{"formula": "Ge1 In2 Pd8", "sg": "Immm, #71", "xc": "r²SCAN", "formation energy relative to the convex hull [meV per atom]": 58, "cohesive energy of the solid [eV per atom]": 4.23, "density of states at the Fermi level [per eV per atom]": 0.35, "γ_band [mJ/(mol K²)]": 8.9, "crystallographic density Dx [g/cm³]": 10.76}
{"formula": "C2 Fe1 Y1", "sg": "P4/nmm, #129", "case": "in the unit cell of LuFeC2", "xc": "PBEsol+DMFT", "Sommerfeld coefficient [mJ/(mol K²)]": 11.256}
{"formula": "BaNi3Sn2", "sg": "P63/mmc", "xc": "r²SCAN", "formation energy relative to the convex hull [meV per atom]": 77, "cohesive energy of the solid [eV per atom]": 4.05, "density of states at the Fermi level [per eV per atom]": 0.62, "γ_band [mJ/(mol K²)]": 8.70, "crystallographic density Dx [g/cm³]": 7.34, "formation enthalpy with spin-orbit coupling [eV per atom]": -0.295}
{"formula": "1T-VTe2", "sg": "P-3m1, #164", "xc": "PBEsol+DMFT", "Sommerfeld coefficient [mJ/(mol K²)]": 18.090}
{"formula": "Au3 Co3 Sn2", "sg": "Pm, #6", "xc": "PBEsol+DMFT", "Sommerfeld coefficient [mJ/(mol K²)]": 41.176}
{"formula": "Au2 Ca1 Sn1", "sg": "P6_3/mmc, #194", "xc": "r²SCAN", "formation energy relative to the convex hull [meV per atom]": 20, "cohesive energy of the solid [eV per atom]": 3.67, "density of states at the Fermi level [per eV per atom]": 0.46, "γ_band [mJ/(mol K²)]": 4.36, "crystallographic density Dx [g/cm³]": 10.21, "formation enthalpy with spin-orbit coupling [eV per atom]": -0.619}
{"formula": "Au3 Mg1 Ti2", "sg": "P4/mmm, #123", "xc": "PBEsol+DMFT", "Sommerfeld coefficient [mJ/(mol K²)]": 22.482}
{"formula": "Cu1 Rb2 Se4 Ta1", "sg": "Fddd, #70", "xc": "r²SCAN+rVV10", "vibrational contribution to the entropy at 50 K [J/(mol K)]": 70.4, "vibrational contribution to the entropy at 100 K [J/(mol K)]": 157.6, "vibrational contribution to the entropy at 200 K [J/(mol K)]": 275.2, "vibrational contribution to the entropy at 298 K [J/(mol K)]": 350.4, "vibrational contribution to the entropy at 600 K [J/(mol K)]": 486.4, "vibrational contribution to the entropy at 1000 K [J/(mol K)]": 588.0}
{"formula": "Mo3 V1", "sg": "Fm-3m, #225", "case": "at p = 5 GPa", "xc": "PBEsol+DMFT", "Sommerfeld coefficient [mJ/(mol K²)]": 5.948}
{"formula": "LaRh2Al3", "sg": "Cmcm", "xc": "r²SCAN", "formation energy relative to the convex hull [meV per atom]": 28, "cohesive energy of the solid [eV per atom]": 5.18, "density of states at the Fermi level [per eV per atom]": 0.45, "γ_band [mJ/(mol K²)]": 6.42, "crystallographic density Dx [g/cm³]": 6.39}
{"formula": "Sc3Ga5O12", "sg": "Ia-3d", "xc": "r²SCAN, harmonic, at constant volume", "constant-volume heat capacity at 298 K (r2SCAN, harmonic approximation) [J/(mol K)]": 374}
{"formula": "Ba2 Hf1 O6 Ti1", "sg": "Fm-3m, #225", "xc": "r²SCAN, harmonic", "high-to-low edge ratio of the lowest-lying vibrational band gap at the r2SCAN level (1 if no gap opens)": 1.34, "zero-point energy (ZPE) calculated with r2SCAN [meV per atom]": 55.1, "phonon entropy at 298 K calculated with r2SCAN [J/(mol K)]": 233, "ω_tilt of the octahedra in r2SCAN (< 0 if imaginary) [cm-1]": 142}
{"formula": "Ca1 Ga4 V2(101) slab", "sg": "I4/mmm, #139", "case": "film 4.0 angstroms in thickness", "xc": "PBEsol+DMFT", "Sommerfeld coefficient [mJ/(mol K²)]": 19.474}
{"formula": "Fe1 Ta1 Ti4", "sg": "C2/m, #12", "xc": "r²SCAN", "formation energy relative to the convex hull [meV per atom]": 70, "cohesive energy of the solid [eV per atom]": 5.23, "density of states at the Fermi level [per eV per atom]": 0.89, "γ_band [mJ/(mol K²)]": 12.60, "crystallographic density Dx [g/cm³]": 7.52, "formation enthalpy with spin-orbit coupling [eV per atom]": -0.011}
{"formula": "Ag1 Pt9 Ta2", "sg": "P4/mmm, #123", "xc": "r²SCAN", "formation energy relative to the convex hull [meV per atom]": 0.0, "cohesive energy of the solid [eV per atom]": 6.39, "density of states at the Fermi level [per eV per atom]": 0.41, "γ_band [mJ/(mol K²)]": 11.8, "crystallographic density Dx [g/cm³]": 19.68, "formation enthalpy with spin-orbit coupling [eV per atom]": -0.543}
{"formula": "Au9 Cu2 Pd1", "sg": "P4/mmm, #123", "xc": "r²SCAN", "formation energy relative to the convex hull [meV per atom]": 12, "cohesive energy of the solid [eV per atom]": 3.60, "density of states at the Fermi level [per eV per atom]": 0.25, "γ_band [mJ/(mol K²)]": 7.1, "crystallographic density Dx [g/cm³]": 16.96, "formation enthalpy with spin-orbit coupling [eV per atom]": -0.054}
{"formula": "Ag3 La4 Ni1", "sg": "P4/mmm, #123", "xc": "r²SCAN", "formation energy relative to the convex hull [meV per atom]": 38, "cohesive energy of the solid [eV per atom]": 3.86, "density of states at the Fermi level [per eV per atom]": 0.92, "γ_band [mJ/(mol K²)]": 17.36, "crystallographic density Dx [g/cm³]": 7.44}
{"formula": "Nb4 Ni28 Ta5", "sg": "C2/m, #12", "xc": "r²SCAN, harmonic, at constant volume", "constant-volume heat capacity at 298 K (r2SCAN, harmonic approximation) [J/(mol K)]": 858}
{"formula": "Te2 Th1", "sg": "P-3m1, #164", "xc": "r²SCAN+D4, harmonic, at constant volume", "constant-volume heat capacity at 298 K (r2SCAN, harmonic approximation) [J/(mol K)]": 73.5}
{"formula": "Pd12 Sn7 Y2", "sg": "P-3, #147", "xc": "r²SCAN", "formation energy relative to the convex hull [meV per atom]": 57, "cohesive energy of the solid [eV per atom]": 4.44, "density of states at the Fermi level [per eV per atom]": 0.32, "γ_band [mJ/(mol K²)]": 15.8, "crystallographic density Dx [g/cm³]": 9.47, "formation enthalpy with spin-orbit coupling [eV per atom]": -0.615}
{"formula": "Ga3 Sr1 Y1", "sg": "Cmcm, #63", "xc": "r²SCAN", "formation energy relative to the convex hull [meV per atom]": 32, "cohesive energy of the solid [eV per atom]": 3.52, "density of states at the Fermi level [per eV per atom]": 0.41, "γ_band [mJ/(mol K²)]": 4.85, "crystallographic density Dx [g/cm³]": 5.19}
{"formula": "tetragonal SiS2", "sg": "I-42d, #122", "measured": "SiS2 (Ibam): heat capacity 77.5 J/(mol K) (298 K), standard entropy 80 J/(mol K)", "xc": "LDA", "wavenumber of the lowest-lying optical phonon at the Brillouin zone centre (negative if imaginary) [cm-1]": 119.4, "linear CTE α_avg (300 K) [10⁻⁶/K]": 10.17, "Grüneisen parameter at 300 K": 0.530, "Cp at 300 K [J/(mol K)]": 61.50, "absolute entropy at 298.15 K [J/(mol K)]": 70.77}
{"formula": "TiTa", "sg": "P21/m", "xc": "r²SCAN", "formation energy relative to the convex hull [meV per atom]": 58, "cohesive energy of the solid [eV per atom]": 6.27, "density of states at the Fermi level [per eV per atom]": 1.13, "γ_band [mJ/(mol K²)]": 5.32, "crystallographic density Dx [g/cm³]": 10.78, "formation enthalpy with spin-orbit coupling [eV per atom]": 0.049}
{"formula": "C2 Gd2 Re1", "sg": "Pnma, #62", "xc": "r²SCAN", "formation energy relative to the convex hull [meV per atom]": 0.0, "cohesive energy of the solid [eV per atom]": 6.64, "density of states at the Fermi level [per eV per atom]": 0.19, "γ_band [mJ/(mol K²)]": 2.20, "crystallographic density Dx [g/cm³]": 10.22, "formation enthalpy with spin-orbit coupling [eV per atom]": -0.465}